First-principles data

Q: What does r²SCAN+rVV10 give for CaPt3Ge [P4mm]?
A: The magnetization M is 0.0 Bohr magnetons per atom.